[r2SCAN meta-GGA] Ni2 Si2 Th1 (I4/mmm, tetragonal): unit-cell volume (10 atoms) = 157.6 Å³, volume per atom = 15.76 Å³